Simulation summary

Fe13Ir3 (Pm-3m)
functional: r2SCAN
volume of the conventional unit cell (Z = 1): 199.2 Å³

Mo3S2Se4 (#164)
functional: rVV10
volume of the conventional unit cell (Z = 1): 181.7 Å³

K2SSb2SeTe2 (#1)
functional: r2SCAN+SOC
volume of the conventional unit cell: 294.2 Å³
number of formula units Z: 1
volume per atom: 36.78 Å³

AlCoLu (#156)
functional: r2SCAN
volume of the conventional unit cell (12 atoms): 200.6 Å³
volume per atom: 16.72 Å³

HfN8Nb7 (#10)
functional: WC
volume of the conventional unit cell: 172.3 Å³
number of formula units Z: 1

potassium bismuthate (KBiO3) (#167)
functional: MACE-MPA-0 (machine-learned potential)
volume of the conventional unit cell (hexagonal axes): 473.6 Å³
number of atoms in the cell: 30
volume per atom: 15.79 Å³

Al8FeMnPd4 (#10)
functional: PBEsol
volume of the conventional unit cell: 205.0 Å³
number of atoms in the cell: 14

Co3Ni2PdPt6 (#2)
functional: EAM (force field)
volume of the conventional unit cell: 158.2 Å³
number of atoms in the cell: 12

YTiVIr2 (I-4m2)
functional: HSE06
volume of the conventional unit cell: 183.4 Å³
number of formula units Z: 2

CGeSiSn (#8)
functional: PBEsol
volume of the conventional unit cell (Z = 4): 287.2 Å³
volume per atom: 17.95 Å³

Bi2Rb (#227)
functional: PBE0
volume of the conventional unit cell: 894.0 Å³
number of formula units Z: 8

AlC2CuO6 (#148)
functional: r2SCAN
volume of the conventional unit cell (hexagonal axes, 30 atoms): 272.7 Å³

I8PdPt (#47)
functional: rev-vdW-DF2
volume of the conventional unit cell (10 atoms): 334.5 Å³
volume per atom: 33.45 Å³

Al2SrTl2 (#139)
functional: r2SCAN+rVV10
volume of the conventional unit cell (10 atoms): 260.9 Å³

Al7InN8 (#6)
functional: PET-OMAD-S+D3(BJ) (machine-learned potential)
volume of the conventional unit cell: 173.6 Å³
number of formula units Z: 1

cesium hexachlorocerate(IV) (Cs2CeCl6) (#164)
functional: MACE-MPA-0+D3(BJ) (machine-learned potential)
volume of the conventional unit cell (9 atoms): 297.2 Å³

full-Heusler AuBa2Sb
functional: r2SCAN
volume of the conventional unit cell (Z = 4): 565.2 Å³

Ba2SrCdTe4 (Cmmm)
functional: r2SCAN
volume of the conventional unit cell (Z = 2): 631.1 Å³

Ge3Pb2Si (#156)
functional: LDA
volume of the conventional unit cell: 157.3 Å³
number of formula units Z: 1

AsB2In4N5 (#156)
functional: rev-vdW-DF2
volume of the conventional unit cell: 167.0 Å³
number of atoms in the cell: 12
volume per atom: 13.92 Å³

thortveitite (Sc2Si2O7) (C2/m)
functional: rigid-ion Morse (force field)
volume of the conventional unit cell (Z = 2): 256.5 Å³

zinc-blende cadmium telluride
functional: HSE06
volume of the conventional unit cell: 284.0 Å³
number of atoms in the cell: 8

Au2BaSe4Si (#23)
functional: LAK
volume of the conventional unit cell (Z = 2): 473.6 Å³

AlGa2GePt4 (#31)
functional: OFR2
volume of the conventional unit cell (Z = 2): 256.3 Å³